compound, space group, case, method, remark, result
GaCuSeS, I2_12_12_1, -, r2SCAN with HSE06 band edges, -, p type limit above valence band -0.25 eV; n type limit below conduction band 0.58 eV
AuMoTi2(110) surface, P4/mmm, t_film = 9.1 Å, DFT-HSE06, doubtful: it includes the strain energy of another functional's geometry, surface energy 2.07 J/m²
PdSe (001) [P4_2/mbc] on a LiCl (100) [Fm-3m] substrate, -, -, r2SCAN+rVV10, -, work of separation 0.52 J/m²; shortest distance across 2.45 Å; interface dipole 0.63 eV
MnLaTl2Br8, P-1, -, r2SCAN+U+rVV10, -, electron effective mass 1.80 electron masses
ScCl3·6H2O, P2_1/c, -, r2SCAN+rVV10, -, shear modulus 8.2 GPa; Young's modulus 21.6 GPa; Poisson ratio 0.31; density 1.78 g/cm³; hydrostatic bulk modulus 18.8 GPa; universal anisotropy index 0.51
AlCoRu, Cmcm, "(001)-plane biaxial strain: +1.6%, cell clamped out of plane", PET-OMat-S (machine-learned potential), -, lowest optical phonon at the zone centre (negative if imaginary) 30.32 cm⁻¹
Pt7Mg3, C2/m, -, DFT-r2SCAN, -, interband ε2 (0.5 eV) 99; interband ε2 (0.75 eV) 78; interband ε2 (1 eV) 60; interband ε2 (1.25 eV) 37; interband ε2 (1.5 eV) 29; interband ε2 (2 eV) 20
PtCuF6, P-1, "v_F (q = 0) center, Wyckoff position 2i (0.42, 0.7, 0.87), F-rich limit", DFT-r2SCAN, -, unrelaxed formation energy 3.30 eV; change of net moment -1 μB